{"compound": "CsBrF6", "space_group": "R-3", "method": "HSE06+D3", "unit cell volume (hexagonal axes, 24 atoms) [Å³]": 434.2}
{"compound": "Tl2Ga2Se3Te", "space_group": "R3m", "method": "SevenNet-l3i5+D3(BJ) (machine-learned potential)", "unit cell volume (hexagonal axes) [Å³]": 736.8, "number of atoms in the cell": 24}
{"compound": "Pt5As", "space_group": "C2/m", "method": "r2SCAN", "volume of the conventional unit cell [Å³]": 372.2, "number of atoms in the cell": 24, "volume per atom [Å³]": 15.51}
{"compound": "zinc-blende ZnS", "method": "r2SCAN", "unit cell volume (Z = 4) [Å³]": 156.5, "volume per atom [Å³]": 19.56}
{"compound": "AgTaO3", "space_group": "R3c", "method": "r2SCANh", "cell volume V (hexagonal axes) [Å³]": 361.8, "number of formula units Z": 6}
{"compound": "V2CrFe", "space_group": "P4/mmm", "method": "PBE", "volume of the conventional unit cell (Z = 1) [Å³]": 48.37}
{"compound": "HfB2O5", "space_group": "P21", "method": "r2SCAN", "unit cell volume (Z = 2) [Å³]": 143.8}
{"compound": "BaSrAs", "space_group": "P3m1", "method": "r2SCAN+rVV10", "volume of the unit cell [Å³]": 145.5, "number of formula units Z": 1}